Calculated properties

Formula; Space group; Case; Method; Remark; Result; measured
tetragonal LuInOSe2; P4/nmm; -; hybrid DFT (HSE06); -; lowest Γ-point phonon frequency excluding acoustic modes (imaginary reported as negative) 21.04 cm-1; -
monoclinic KHBrI; Pm; -; PET-MAD-S 1.6 (machine-learned potential); -; lowest Γ-point phonon frequency excluding acoustic modes (imaginary reported as negative) 39.68 cm-1; -
HfAlS; P4/nmm; -; PET-OMAD-S (machine-learned potential); -; lowest Γ-point phonon frequency excluding acoustic modes (imaginary reported as negative) 87.26 cm-1; -
monoclinic ScVO4; P2/c; -; DFT (r2SCAN); -; lowest Γ-point phonon frequency excluding acoustic modes (imaginary reported as negative) 72.20 cm-1; -
monoclinic HfMoSn2S8; C2/m; ε_biax = +1.5% in the (010) plane; DFT-PBEsol; -; lowest Γ-point phonon frequency excluding acoustic modes (imaginary reported as negative) -81.88 cm-1; -
orthorhombic In4AuSb5; Imm2; at the lattice parameters of In4GaSb5; DFT (r2SCAN); -; lowest Γ-point phonon frequency excluding acoustic modes (imaginary reported as negative) 19.70 cm-1; -
monoclinic AlIn3NP3; Cm; +1.2% [100]/[010] shear strain; PET-MAD-S 1.6 (machine-learned potential); -; lowest Γ-point phonon frequency excluding acoustic modes (imaginary reported as negative) 60.11 cm-1; -
monoclinic TiNbVN3; Cm; -; PET-OMAD-S (machine-learned potential); -; lowest Γ-point phonon frequency excluding acoustic modes (imaginary reported as negative) 243.2 cm-1; -
tetragonal TlTe; I4/mcm; at the lattice parameters of TlSe; DFT (r2SCAN); -; lowest Γ-point phonon frequency excluding acoustic modes (imaginary reported as negative) 26.64 cm-1; -
hexagonal SrCo2Al3; P6/mmm; -; DFT (r2SCAN); -; lowest Γ-point phonon frequency excluding acoustic modes (imaginary reported as negative) 100.3 cm-1; -
trigonal CsLiTiF6; P312; -; DFT-PBEsol; -; "lowest Γ-point phonon frequency excluding acoustic modes (imaginary reported as negative) 48.62 cm-1; direction-averaged optical dielectric constant 2.193; orientationally averaged refractive index in the long-wavelength limit 1.481; birefringence (n_e − n_o) 0.004"; -
tetragonal MgScNO; P4/mmm; at p = 7.5 GPa; DFT (r2SCAN); -; "lowest Γ-point phonon frequency excluding acoustic modes (imaginary reported as negative) 268.4 cm-1; Tr(κ_L)/3 at 300 K 36.13 W m-1 K-1; lattice thermal conductivity perpendicular to the c axis at 300 K 36.65 W m-1 K-1; κ_ph ∥ c at 300 K 35.09 W m-1 K-1; κ_l,avg (300 K, no isotope scattering) 37.44 W m-1 K-1"; -
trigonal As5P3; P3m1; ε_[11-20] = +1%, uniaxial; r²SCAN+D3(BJ); -; lowest Γ-point phonon frequency excluding acoustic modes (imaginary reported as negative) 82.19 cm-1; -
tetragonal TaNi2Si2; I4/mmm; -; DFT (r2SCAN); -; lowest Γ-point phonon frequency excluding acoustic modes (imaginary reported as negative) 135.3 cm-1; -
tetragonal Mg2ScZrAu2Cu2; P-4m2; -; DFT-PBEsol; -; "lowest Γ-point phonon frequency excluding acoustic modes (imaginary reported as negative) 37.13 cm-1; phonon contribution to the basal-plane electrical resistivity at 300 K 32.22 μΩ·cm; ρ_c (phonon-limited, 300 K) 27.90 μΩ·cm; dimensionless electron–phonon coupling λ_el-ph 0.572; electron mean free path (EMFP) at 300 K 4.188 nm"; -
monoclinic PtNiTe4; P2/m; -; rVV10; -; lowest Γ-point phonon frequency excluding acoustic modes (imaginary reported as negative) 67.27 cm-1; -
trigonal Ta2TiSi2C5; P3m1; -; DFT (r2SCAN); -; lowest Γ-point phonon frequency excluding acoustic modes (imaginary reported as negative) 55.87 cm-1; -
PtAg3; Pm-3m; at 8 GPa; DFT-PBEsol; -; lowest Γ-point phonon frequency excluding acoustic modes (imaginary reported as negative) 130.6 cm-1; -
tetragonal MnNi5Al4; P4/mmm; -; MACE-MPA-0 (machine-learned potential); -; lowest Γ-point phonon frequency excluding acoustic modes (imaginary reported as negative) 88.54 cm-1; -
tetragonal MoPtAl2; P4/mmm; -; rev-vdW-DF2; -; lowest Γ-point phonon frequency excluding acoustic modes (imaginary reported as negative) 108.8 cm-1; -
BaWF6; R-3m; -; PET-MAD-S 1.6 (machine-learned potential); -; lowest Γ-point phonon frequency excluding acoustic modes (imaginary reported as negative) -39.79 cm-1; -
monoclinic Cu2NiZrO4; P2/m; -; DFT-PBEsol; -; lowest Γ-point phonon frequency excluding acoustic modes (imaginary reported as negative) 40.36 cm-1; -
alpha-quartz SiO2; -; ε_[0001] = +1%, uniaxial; DFT-PBEsol; -; "lowest Γ-point phonon frequency excluding acoustic modes (imaginary reported as negative) 118.3 cm-1; Tr(κ_L)/3 at 300 K 4.750 W m-1 K-1; lattice thermal conductivity perpendicular to the c axis at 300 K 3.785 W m-1 K-1; κ_ph ∥ c at 300 K 6.680 W m-1 K-1; κ_l,avg (300 K, no isotope scattering) 4.759 W m-1 K-1"; "unstrained SiO2 (low quartz, P3121): thermal conductivity 6.5 W/(m K) (single crystal, in the basal plane, 298 K); unstrained SiO2 (low-quartz, P3121): thermal conductivity 7.6 W/(m K) (298 K, average over crystal directions); unstrained SiO2 (quartz, P3121): thermal conductivity 10 W/(m K) (single crystal, along c, 300 K)"
beta-KrF2; P42/mnm; -; BEEF-vdW; -; lowest Γ-point phonon frequency excluding acoustic modes (imaginary reported as negative) 36.32 cm-1; -
tetragonal BeAg2GeS4; I-42m; -; hybrid DFT (HSE06); -; lowest Γ-point phonon frequency excluding acoustic modes (imaginary reported as negative) 53.91 cm-1; -
trigonal CsLiTeCl6; P312; at p = 2 GPa; DFT (r2SCAN); -; "lowest Γ-point phonon frequency excluding acoustic modes (imaginary reported as negative) 35.97 cm-1; direction-averaged optical dielectric constant 3.134; orientationally averaged refractive index in the long-wavelength limit 1.770; birefringence (n_e − n_o) -0.110"; -
cubic Mg2NiCu; Fm-3m; -; DFT (r2SCAN); -; "lowest Γ-point phonon frequency excluding acoustic modes (imaginary reported as negative) 119.3 cm-1; dimensionless electron–phonon coupling λ_el-ph 0.224; electron mean free path (EMFP) at 300 K 17.38 nm"; -
monoclinic IrN2; P21/c; +2.4% strain along [010], no Poisson relaxation; DFT (r2SCAN); -; lowest Γ-point phonon frequency excluding acoustic modes (imaginary reported as negative) 171.3 cm-1; -
tetragonal MgBeGe2As4; I-4; at the lattice parameters of MgBeSn2As4; DFT (r2SCAN); -; lowest Γ-point phonon frequency excluding acoustic modes (imaginary reported as negative) 96.60 cm-1; -
wurtzite MgSe; -; ε_biax = +1% in the (0001) plane; r²SCAN+D3(BJ)-ATM; -; "lowest Γ-point phonon frequency excluding acoustic modes (imaginary reported as negative) 61.30 cm-1; direction-averaged optical dielectric constant 4.240; orientationally averaged refractive index in the long-wavelength limit 2.059; birefringence (n_e − n_o) 0.025"; "unstrained MgSe (phase not stated): refractive index 2.44 (at 589 nm); unstrained MgSe (rock-salt, Fm-3m): electronic permittivity 5.95"
BSe; Fmm2; -; SevenNet-0+D3(BJ) (machine-learned potential); doubtful: it relaxed to a cell whose proportions differ from the given one's by over 8%; lowest Γ-point phonon frequency excluding acoustic modes (imaginary reported as negative) 82.81 cm-1; -
orthorhombic Y2Ni2Ga; Immm; -; PET-OMat-S (machine-learned potential); -; lowest Γ-point phonon frequency excluding acoustic modes (imaginary reported as negative) 117.6 cm-1; -